Formula, Symmetry, Case, Functional, Result
V₄NiRh₄, "I4/mmm, tetragonal", -, DFT-r2SCAN, orbital-resolved DOS at EF for V 3d (eV⁻¹ per V atom) 1.30; orbital-resolved DOS at EF for Ni 3d (eV⁻¹ per Ni atom) 0.51; orbital-resolved DOS at EF for Rh 4d (eV⁻¹ per Rh atom) 0.68
Be₂Hg₅Te₇, "R3m, rhombohedral", -, DFT-PBEsol, minimum optical phonon frequency ω_min at the Γ point (imaginary modes negative) 14.96 1/cm
CsAm(SO₄)₂, "P-3, trigonal", -, DFT-r2SCAN, EFG tensor eigenvalue Vzz for Cs 5.96 ×10²¹ V/m²; quadrupole asymmetry parameter for cesium 0.00; Cs quadrupolar coupling constant CQ (absolute value) 0.495 MHz; highest-frequency Cs NQR line 0.106 MHz; EFG tensor eigenvalue Vzz for S -2.87 ×10²¹ V/m²; quadrupole asymmetry parameter for sulfur 0.00
TiS₅, "Cmcm, orthorhombic", -, r2SCAN+rVV10, average net Bader charge per Ti atom 1.76 e; average net Bader charge per S atom -0.35 e
SiSn, "P6₃mc, hexagonal", -, DFT-PBEsol, energy difference ΔE with respect to the P3m1 phase 13.69 meV atom⁻¹
CoGe, Pnma, "(001) surface, 9.1 Å film", DFT-r2SCAN, electronic DOS in a window of about ±0.2 eV centered on the Fermi energy 0.762 states/eV per atom
"aluminum (110) deposited on lanthanum yttrium oxide (100), fit 2", -, -, r2SCAN+rVV10, minimum interfacial distance 1.79 Å; dipole-induced potential shift at the interface 2.01 eV
Li₂B₁₂H₁₂, "P2₁/c, monoclinic", -, DFT-r2SCAN, energy offset between the first and second valence bands 0.00 eV
Pr₄Si₂O₇Se₃, "I4₁/amd, tetragonal", -, DFT-r2SCAN, ab-plane hole mass 1.4 m₀; effective mass of holes in the c direction 0.97 m₀
Ti₅MnIr₆, "P2/m, monoclinic", -, DFT-r2SCAN, minimum titanium–iridium bond distance d_min 2.63 Å; minimum manganese–iridium bond distance d_min 2.69 Å
Cd₂SnSiAs₄, "I-4, tetragonal", -, PET-OMAD-S (machine-learned potential), volume per atom 25.8 A^3/atom
Ba₂VS₄, "P2₁/m, monoclinic", -, r2SCAN+rVV10, net spin moment 0.14 μB/atom